{"formula": "calciborite (CaB2O4)", "sg": "Pccn", "xc": "r²SCAN", "r.m.s. amplitude of vibration of calcium parallel to the a axis at 298 K [angstrom]": 0.070, "Ca rms displacement from equilibrium along b, ⟨u_b²⟩^(1/2), at 298 K [angstrom]": 0.082, "rms displacement of Ca along c at 298 K [angstrom]": 0.073, "r.m.s. amplitude of vibration of boron parallel to the a axis at 298 K [angstrom]": 0.072, "B rms displacement from equilibrium along b, ⟨u_b²⟩^(1/2), at 298 K [angstrom]": 0.082, "rms displacement of B along c at 298 K [angstrom]": 0.063}
{"formula": "rhombohedral Ba3MgIrO6", "sg": "R-3c", "xc": "r²SCAN", "rms displacement of O along c at 298 K [angstrom]": 0.086, "u_rms of O perpendicular to c at 298 K [angstrom]": 0.089}
{"formula": "monoclinic Sr2AgPtO6", "sg": "P2_1/c", "xc": "r²SCAN", "r.m.s. amplitude of vibration of silver parallel to the a axis at 298 K [angstrom]": 0.082, "Ag rms displacement from equilibrium along b, ⟨u_b²⟩^(1/2), at 298 K [angstrom]": 0.081, "rms displacement of Ag along c at 298 K [angstrom]": 0.076, "r.m.s. amplitude of vibration of strontium parallel to the a axis at 298 K [angstrom]": 0.096, "Sr rms displacement from equilibrium along b, ⟨u_b²⟩^(1/2), at 298 K [angstrom]": 0.096, "rms displacement of Sr along c at 298 K [angstrom]": 0.094}
{"formula": "orthorhombic AlTaO4", "sg": "Pbcn", "xc": "r²SCAN", "r.m.s. amplitude of vibration of oxygen parallel to the a axis at 298 K [angstrom]": 0.064, "O rms displacement from equilibrium along b, ⟨u_b²⟩^(1/2), at 298 K [angstrom]": 0.062, "rms displacement of O along c at 298 K [angstrom]": 0.062}
{"formula": "α-NaAlO2", "sg": "R-3m", "xc": "r²SCAN", "rms displacement of Na along c at 298 K [angstrom]": 0.076, "u_rms of Na perpendicular to c at 298 K [angstrom]": 0.084, "rms displacement of Al along c at 298 K [angstrom]": 0.061, "u_rms of Al perpendicular to c at 298 K [angstrom]": 0.055, "rms displacement of O along c at 298 K [angstrom]": 0.064, "u_rms of O perpendicular to c at 298 K [angstrom]": 0.061}
{"formula": "orthorhombic LaRhSi2", "sg": "Cmcm", "xc": "r²SCAN", "r.m.s. amplitude of vibration of lanthanum parallel to the a axis at 298 K [angstrom]": 0.076, "La rms displacement from equilibrium along b, ⟨u_b²⟩^(1/2), at 298 K [angstrom]": 0.074, "rms displacement of La along c at 298 K [angstrom]": 0.076, "r.m.s. amplitude of vibration of rhodium parallel to the a axis at 298 K [angstrom]": 0.086, "Rh rms displacement from equilibrium along b, ⟨u_b²⟩^(1/2), at 298 K [angstrom]": 0.079, "rms displacement of Rh along c at 298 K [angstrom]": 0.083}
{"formula": "monoclinic Ba2Sr(BO3)2", "sg": "C2/m", "xc": "r²SCAN", "r.m.s. amplitude of vibration of barium parallel to the a axis at 298 K [angstrom]": 0.080, "Ba rms displacement from equilibrium along b, ⟨u_b²⟩^(1/2), at 298 K [angstrom]": 0.092, "rms displacement of Ba along c at 298 K [angstrom]": 0.109, "r.m.s. amplitude of vibration of strontium parallel to the a axis at 298 K [angstrom]": 0.083, "Sr rms displacement from equilibrium along b, ⟨u_b²⟩^(1/2), at 298 K [angstrom]": 0.086, "rms displacement of Sr along c at 298 K [angstrom]": 0.088}
{"formula": "orthorhombic Zr4SiN2", "sg": "Cmcm", "xc": "r²SCAN", "r.m.s. amplitude of vibration of nitrogen parallel to the a axis at 298 K [angstrom]": 0.069, "N rms displacement from equilibrium along b, ⟨u_b²⟩^(1/2), at 298 K [angstrom]": 0.068, "rms displacement of N along c at 298 K [angstrom]": 0.066}
{"formula": "orthorhombic NaClO4", "sg": "Cmcm", "xc": "r²SCAN", "r.m.s. amplitude of vibration of sodium parallel to the a axis at 298 K [angstrom]": 0.169, "Na rms displacement from equilibrium along b, ⟨u_b²⟩^(1/2), at 298 K [angstrom]": 0.145, "rms displacement of Na along c at 298 K [angstrom]": 0.140, "r.m.s. amplitude of vibration of chlorine parallel to the a axis at 298 K [angstrom]": 0.127, "Cl rms displacement from equilibrium along b, ⟨u_b²⟩^(1/2), at 298 K [angstrom]": 0.111, "rms displacement of Cl along c at 298 K [angstrom]": 0.127}
{"formula": "orthorhombic CuZnPdO4", "sg": "Imma", "xc": "r²SCAN", "r.m.s. amplitude of vibration of copper parallel to the a axis at 298 K [angstrom]": 0.073, "Cu rms displacement from equilibrium along b, ⟨u_b²⟩^(1/2), at 298 K [angstrom]": 0.069, "rms displacement of Cu along c at 298 K [angstrom]": 0.082, "r.m.s. amplitude of vibration of zinc parallel to the a axis at 298 K [angstrom]": 0.081, "Zn rms displacement from equilibrium along b, ⟨u_b²⟩^(1/2), at 298 K [angstrom]": 0.075, "rms displacement of Zn along c at 298 K [angstrom]": 0.077}
{"formula": "monoclinic MnAsSe4", "sg": "C2/m", "xc": "r2SCAN+rVV10", "r.m.s. amplitude of vibration of selenium parallel to the a axis at 298 K [angstrom]": 0.135, "Se rms displacement from equilibrium along b, ⟨u_b²⟩^(1/2), at 298 K [angstrom]": 0.099, "rms displacement of Se along c at 298 K [angstrom]": 0.099}
{"formula": "CrB-type SrGe", "xc": "r²SCAN", "r.m.s. amplitude of vibration of strontium parallel to the a axis at 298 K [angstrom]": 0.098, "Sr rms displacement from equilibrium along b, ⟨u_b²⟩^(1/2), at 298 K [angstrom]": 0.100, "rms displacement of Sr along c at 298 K [angstrom]": 0.096, "r.m.s. amplitude of vibration of germanium parallel to the a axis at 298 K [angstrom]": 0.101, "Ge rms displacement from equilibrium along b, ⟨u_b²⟩^(1/2), at 298 K [angstrom]": 0.099, "rms displacement of Ge along c at 298 K [angstrom]": 0.093}
{"formula": "TbNiGa2", "sg": "Cmcm", "xc": "r²SCAN", "r.m.s. amplitude of vibration of terbium parallel to the a axis at 298 K [angstrom]": 0.083, "Tb rms displacement from equilibrium along b, ⟨u_b²⟩^(1/2), at 298 K [angstrom]": 0.078, "rms displacement of Tb along c at 298 K [angstrom]": 0.079, "r.m.s. amplitude of vibration of nickel parallel to the a axis at 298 K [angstrom]": 0.074, "Ni rms displacement from equilibrium along b, ⟨u_b²⟩^(1/2), at 298 K [angstrom]": 0.084, "rms displacement of Ni along c at 298 K [angstrom]": 0.084}
{"formula": "ludwigite Ni5SnO4(BO3)2", "xc": "r2SCAN+U", "r.m.s. amplitude of vibration of boron parallel to the a axis at 298 K [angstrom]": 0.064, "B rms displacement from equilibrium along b, ⟨u_b²⟩^(1/2), at 298 K [angstrom]": 0.071, "rms displacement of B along c at 298 K [angstrom]": 0.061, "r.m.s. amplitude of vibration of oxygen parallel to the a axis at 298 K [angstrom]": 0.067, "O rms displacement from equilibrium along b, ⟨u_b²⟩^(1/2), at 298 K [angstrom]": 0.079, "rms displacement of O along c at 298 K [angstrom]": 0.065}
{"formula": "hexagonal Hf5GaSn3", "sg": "P6_3/mcm", "xc": "r²SCAN", "rms displacement of Hf along c at 298 K [angstrom]": 0.071, "u_rms of Hf perpendicular to c at 298 K [angstrom]": 0.073, "rms displacement of Ga along c at 298 K [angstrom]": 0.080, "u_rms of Ga perpendicular to c at 298 K [angstrom]": 0.072, "rms displacement of Sn along c at 298 K [angstrom]": 0.078, "u_rms of Sn perpendicular to c at 298 K [angstrom]": 0.070}
{"formula": "monoclinic Ba2YS3", "sg": "C2/m", "xc": "r2SCAN+rVV10", "r.m.s. amplitude of vibration of barium parallel to the a axis at 298 K [angstrom]": 0.095, "Ba rms displacement from equilibrium along b, ⟨u_b²⟩^(1/2), at 298 K [angstrom]": 0.094, "rms displacement of Ba along c at 298 K [angstrom]": 0.094, "r.m.s. amplitude of vibration of yttrium parallel to the a axis at 298 K [angstrom]": 0.091, "Y rms displacement from equilibrium along b, ⟨u_b²⟩^(1/2), at 298 K [angstrom]": 0.090, "rms displacement of Y along c at 298 K [angstrom]": 0.089}
{"formula": "orthorhombic Ba3GeO", "sg": "Pnma", "xc": "r2SCAN+rVV10", "r.m.s. amplitude of vibration of oxygen parallel to the a axis at 298 K [angstrom]": 0.112, "O rms displacement from equilibrium along b, ⟨u_b²⟩^(1/2), at 298 K [angstrom]": 0.114, "rms displacement of O along c at 298 K [angstrom]": 0.114}
{"formula": "orthorhombic Na2MgCl4", "sg": "Pbam", "xc": "r²SCAN", "r.m.s. amplitude of vibration of chlorine parallel to the a axis at 298 K [angstrom]": 0.126, "Cl rms displacement from equilibrium along b, ⟨u_b²⟩^(1/2), at 298 K [angstrom]": 0.132, "rms displacement of Cl along c at 298 K [angstrom]": 0.124}
{"formula": "La3SiN4F", "sg": "Pnma", "xc": "r²SCAN", "r.m.s. amplitude of vibration of nitrogen parallel to the a axis at 298 K [angstrom]": 0.088, "N rms displacement from equilibrium along b, ⟨u_b²⟩^(1/2), at 298 K [angstrom]": 0.084, "rms displacement of N along c at 298 K [angstrom]": 0.090, "r.m.s. amplitude of vibration of fluorine parallel to the a axis at 298 K [angstrom]": 0.092, "F rms displacement from equilibrium along b, ⟨u_b²⟩^(1/2), at 298 K [angstrom]": 0.132, "rms displacement of F along c at 298 K [angstrom]": 0.108}
{"formula": "Mo2GaC MAX phase", "sg": "P6_3/mmc", "xc": "r²SCAN", "rms displacement of Mo along c at 298 K [angstrom]": 0.064, "u_rms of Mo perpendicular to c at 298 K [angstrom]": 0.059, "rms displacement of Ga along c at 298 K [angstrom]": 0.059, "u_rms of Ga perpendicular to c at 298 K [angstrom]": 0.093, "rms displacement of C along c at 298 K [angstrom]": 0.077, "u_rms of C perpendicular to c at 298 K [angstrom]": 0.064}
{"formula": "monoclinic AgPb2Br5", "sg": "C2/c", "xc": "r2SCAN+rVV10", "r.m.s. amplitude of vibration of silver parallel to the a axis at 298 K [angstrom]": 0.226, "Ag rms displacement from equilibrium along b, ⟨u_b²⟩^(1/2), at 298 K [angstrom]": 0.195, "rms displacement of Ag along c at 298 K [angstrom]": 0.177, "r.m.s. amplitude of vibration of lead parallel to the a axis at 298 K [angstrom]": 0.205, "Pb rms displacement from equilibrium along b, ⟨u_b²⟩^(1/2), at 298 K [angstrom]": 0.172, "rms displacement of Pb along c at 298 K [angstrom]": 0.160}
{"formula": "trigonal ZnCoIrO6", "sg": "P-31c", "xc": "r2SCAN+U", "rms displacement of O along c at 298 K [angstrom]": 0.079, "u_rms of O perpendicular to c at 298 K [angstrom]": 0.073}
{"formula": "gillespite-type CaCrSi4O10", "xc": "r2SCAN+U", "rms displacement of Ca along c at 298 K [angstrom]": 0.092, "u_rms of Ca perpendicular to c at 298 K [angstrom]": 0.090, "rms displacement of Cr along c at 298 K [angstrom]": 0.104, "u_rms of Cr perpendicular to c at 298 K [angstrom]": 0.068, "rms displacement of Si along c at 298 K [angstrom]": 0.082, "u_rms of Si perpendicular to c at 298 K [angstrom]": 0.072}
{"formula": "trigonal KCaBe2(BO3)2F", "sg": "P-31c", "xc": "r²SCAN", "rms displacement of K along c at 298 K [angstrom]": 0.096, "u_rms of K perpendicular to c at 298 K [angstrom]": 0.105, "rms displacement of Ca along c at 298 K [angstrom]": 0.080, "u_rms of Ca perpendicular to c at 298 K [angstrom]": 0.086, "rms displacement of Be along c at 298 K [angstrom]": 0.093, "u_rms of Be perpendicular to c at 298 K [angstrom]": 0.073}
{"formula": "tetragonal W3Mo", "sg": "P4/mmm", "xc": "r²SCAN", "rms displacement of W along c at 298 K [angstrom]": 0.046, "u_rms of W perpendicular to c at 298 K [angstrom]": 0.046, "rms displacement of Mo along c at 298 K [angstrom]": 0.047, "u_rms of Mo perpendicular to c at 298 K [angstrom]": 0.047}
{"formula": "orthorhombic ZnAlON", "sg": "Pca2_1", "xc": "r²SCAN", "r.m.s. amplitude of vibration of oxygen parallel to the a axis at 298 K [angstrom]": 0.072, "O rms displacement from equilibrium along b, ⟨u_b²⟩^(1/2), at 298 K [angstrom]": 0.065, "rms displacement of O along c at 298 K [angstrom]": 0.076, "r.m.s. amplitude of vibration of nitrogen parallel to the a axis at 298 K [angstrom]": 0.063, "N rms displacement from equilibrium along b, ⟨u_b²⟩^(1/2), at 298 K [angstrom]": 0.067, "rms displacement of N along c at 298 K [angstrom]": 0.063}
{"formula": "orthorhombic YAuSnS3", "sg": "Pnma", "xc": "r²SCAN", "r.m.s. amplitude of vibration of yttrium parallel to the a axis at 298 K [angstrom]": 0.105, "Y rms displacement from equilibrium along b, ⟨u_b²⟩^(1/2), at 298 K [angstrom]": 0.091, "rms displacement of Y along c at 298 K [angstrom]": 0.107, "r.m.s. amplitude of vibration of gold parallel to the a axis at 298 K [angstrom]": 0.135, "Au rms displacement from equilibrium along b, ⟨u_b²⟩^(1/2), at 298 K [angstrom]": 0.136, "rms displacement of Au along c at 298 K [angstrom]": 0.105}
{"formula": "monoclinic FeAs2O6", "sg": "C2/m", "xc": "r2SCAN+U", "r.m.s. amplitude of vibration of oxygen parallel to the a axis at 298 K [angstrom]": 0.067, "O rms displacement from equilibrium along b, ⟨u_b²⟩^(1/2), at 298 K [angstrom]": 0.068, "rms displacement of O along c at 298 K [angstrom]": 0.073}
{"formula": "La4O4Se3", "sg": "Amm2", "xc": "r²SCAN", "r.m.s. amplitude of vibration of selenium parallel to the a axis at 298 K [angstrom]": 0.127, "Se rms displacement from equilibrium along b, ⟨u_b²⟩^(1/2), at 298 K [angstrom]": 0.093, "rms displacement of Se along c at 298 K [angstrom]": 0.095}
{"formula": "orthorhombic ScWO4", "sg": "Cmmm", "xc": "r2SCAN+U", "r.m.s. amplitude of vibration of oxygen parallel to the a axis at 298 K [angstrom]": 0.076, "O rms displacement from equilibrium along b, ⟨u_b²⟩^(1/2), at 298 K [angstrom]": 0.080, "rms displacement of O along c at 298 K [angstrom]": 0.068}
{"formula": "Na3Ca2TaO6", "sg": "Fddd", "xc": "r²SCAN", "r.m.s. amplitude of vibration of sodium parallel to the a axis at 298 K [angstrom]": 0.097, "Na rms displacement from equilibrium along b, ⟨u_b²⟩^(1/2), at 298 K [angstrom]": 0.122, "rms displacement of Na along c at 298 K [angstrom]": 0.100, "r.m.s. amplitude of vibration of calcium parallel to the a axis at 298 K [angstrom]": 0.077, "Ca rms displacement from equilibrium along b, ⟨u_b²⟩^(1/2), at 298 K [angstrom]": 0.073, "rms displacement of Ca along c at 298 K [angstrom]": 0.069}
{"formula": "hexagonal La2O3", "sg": "P-3m1", "xc": "r²SCAN", "rms displacement of La along c at 298 K [angstrom]": 0.074, "u_rms of La perpendicular to c at 298 K [angstrom]": 0.077, "rms displacement of O along c at 298 K [angstrom]": 0.103, "u_rms of O perpendicular to c at 298 K [angstrom]": 0.099}